We ran r²SCAN on NaBiCd2Se4 (No. 164) (element: Na) and found that its binding energy of the most easily removed Na atom is 3.25 eV, its Na extraction potential at the weakest-binding occupied site is 3.25 V, its negative of the relaxation volume of the lowest-energy Na vacancy is 2.5 Å^3 and its M_tot(cell with one Na atom removed) − M_tot(pristine cell) is 0.00 μB.

When Cs4SnSiP4 (P-42m) is calculated with DD-r2SCANH with spin-orbit coupling, the smallest vertical gap relative to the band gap Eg, both from DD-r2SCANH is 0.41 eV.

We ran r²SCAN on NiAs-type ScTe ([0001] axis strained uniaxially by +1.2%) and found that its volume is 25.7 Å3/atom.

We ran r2SCAN, from the elastic constants on cubic MgZrF6 and found that its compressional wave speed in the polycrystal is 6.69 km/s, its shear-wave speed in the polycrystal is 3.63 km/s and its Debye temperature θD calculated from elastic constants is 452 K.

Measurements on CaO (Fm-3m) find a band gap of 7.0 eV (NaCl type, approximate value). When rock-salt CaO (No. 225) is calculated with GGA-PBE, the calculated bandgap is 3.65 eV.

In the lab, Si (phase not stated) shows a smallest direct gap of 3.4 eV (4.2 K, at Γ point). We ran HSE on hexagonal diamond Si and found that its calculated Eg (direct) is 1.722 eV.

We ran AMSET in r2SCAN with spin-orbit coupling on CuBe2BS4 (No. 31) (temperature: 300, carriers: holes, doping: 19) and found that its hole mobility at 300 K (AMSET) is 60 cm2/V·s and its AMSET thermopower at 300 K for 10¹⁹ cm⁻³ hole doping is 403 μV/K.

We ran r2SCAN+rVV10 on Ca2GaAlSi2 (P3m1) and found that its ρ_calc is 2.98 g/cm³, its decomposition energy ΔEd (compound minus competing phases) is 17 meV per atom, its cohesive energy (E_coh) is 3.97 eV atom⁻¹ and its electronic density of states at the Fermi level N(EF) is 0.30 per eV per atom.

When GaAlN2 (No. 123) is calculated with GGA-PBEsol, the single-crystal elastic constant C33 is 396.2 GPa, the single-crystal elastic constant C44 is 254.0 GPa, the Hill-averaged Poisson ratio is 0.205, the polycrystalline longitudinal elastic wave velocity vl is 9.182 km/s, the isotropic aggregate VS is 5.596 km/s and the θD from elastic constants is 888.8 K.

We ran vdW-DF-cx on Ta2NbRu3 (P4/mmm) (remark: doubtful: it includes the strain energy of another functional's geometry) and found that its formation enthalpy is -0.27 eV atom⁻¹.

When SrAu2(SO4)4 (No. 15) is calculated with r2SCAN+rVV10, the static dielectric constant is 5.6.

We ran rev-vdW-DF2 on a freestanding sheet of orthorhombic PdS2 (No. 61) (4-layer) and found that its energy of cleavage is 0.44 J/m².

We ran BLYP on B2 CoAl (Pm-3m) (+0.75% uniaxial strain along [110]) (remark: doubtful) and found that its average band velocity magnitude at EF is 2.745 10⁵ m/s.

When a neutral boron interstitial in Ti4NbN5 (No. 12) (30-atom host supercell) is calculated with GGA-PBEsol, the density of states within about 0.4 eV of the Fermi energy is 0.390 states/eV per atom.

We ran r²SCAN on Ni3In2S2 shandite and found that its ρ_calc is 6.94 g/cm³, its decomposition energy ΔEd (compound minus competing phases) is -66 meV per atom, its cohesive energy (E_coh) is 4.01 eV atom⁻¹ and its electronic density of states at the Fermi level N(EF) is 0.42 per eV per atom.

When chalcopyrite CaGeN2 is calculated with r2SCAN, averaged at 300 K, the mean hole effective mass mh* is 0.98 m0.

We ran GGA-PBEsol on LiPdGa2 (No. 225) and found that its density of states within about 0.2 eV of the Fermi energy is 0.229 states/eV per atom, its average band velocity magnitude at EF is 10.57 10⁵ m/s, its shear modulus (VRH average) is 33.29 GPa, its E_Hill is 89.82 GPa, its single-crystal elastic constant C11 is 112.3 GPa and its single-crystal elastic constant C12 is 92.72 GPa.

When antifluorite Li2S is calculated with HSE, the calculated Eg (direct) is 5.358 eV.

Experimentally, PbSe (Fm-3m) has a cohesive energy of 523 kJ/mol, or 2.71 eV per atom (heats of formation). Experimentally, PbSe (rock salt, Fm-3m) has a density of 8.26 g/cm³. When PbSe (No. 129) is calculated with r²SCAN, the ρ_calc is 8.05 g/cm³, the decomposition energy ΔEd (compound minus competing phases) is 170 meV per atom and the cohesive energy (E_coh) is 3.18 eV atom⁻¹.

When Ti (No. 191) (under +0.75% shear between [11-20] and [0001]) is calculated with GGA-PBEsol, the avg. NN distance rNN is 2.671 Å, the shortest Ti–neighbor distance in the first coordination shell is 2.607 Å and the maximum first-shell bond length around titanium is 2.967 Å.

When HgGa2Se2 (P-6m2) is calculated with HSE, the calculated Eg^dir is 2.00 eV.

In experiments on unstrained BN (zinc blende, F-43m), the longitudinal speed of sound is 16420 m/s (average calculated from measured elastic moduli). In experiments on unstrained BN (zincblende, F-43m), the transverse speed of sound is 10780 m/s (orientational average, from measured elastic moduli) and the Debye temperature is 1700 K (derived from infrared spectrum, infrared spectroscopy). When BN (No. 216) (under biaxial strain of +0.5% in the (001) plane) is calculated with GGA-PBEsol, the polycrystalline longitudinal elastic wave velocity vl is 15.94 km/s, the isotropic aggregate VS is 10.48 km/s and the θD from elastic constants is 1890 K.

We ran GGA-PBE on LuCdF5 (P63/mmc) and found that its ρ_calc is 6.68 g/cm³, its decomposition energy ΔEd (compound minus competing phases) is 101 meV per atom and its cohesive energy (E_coh) is 4.66 eV atom⁻¹.

We ran r²SCAN on NaPd2H2 (P6/mmm) and found that its formation enthalpy is -0.10 eV atom⁻¹.

When a freestanding sheet of In4Se3S (No. 6) (2-layer) is calculated with MACE-MPA-0+D3(BJ) (machine-learned potential), the energy of cleavage is 0.29 J/m².

We ran DFT-LDA on the orthorhombic FeB4 (010) surface (13.2 Å thick) (remark: doubtful: it includes the strain energy of another functional's geometry) and found that its specific surface energy is 4.06 J/m².

When Ruddlesden-Popper Sr2TiO4 (I4/mmm) (-1% biaxial strain in the (001) plane) is calculated with rigid-ion Morse (force field), the elastic strain energy is 1.713 meV per atom and the mean in-plane stress (negative in compression) is -2.024 GPa.

When W2MoSe6 (P-62m) is calculated with r2SCAN+D4, the formation enthalpy is -0.64 eV atom⁻¹.

When MoO2Cl2 (Fmm2) is calculated with HSE, the calculated bandgap is 3.27 eV.

We ran HSE on tetragonal LiInO2 and found that its formation enthalpy is -1.77 eV atom⁻¹.

We ran GGA-PBEsol on TiTaB2 (No. 123) (keeping the TiTaC2 lattice) and found that its θD from elastic constants is 628.0 K.

When HfO2: polar orthorhombic HfO2 with 1 O, 1 Y and 2 H added, and 1 Hf removed, in charge state +1, structure d39a9a is calculated with PBEsol, the total energy change from the initial state is -0.56 eV.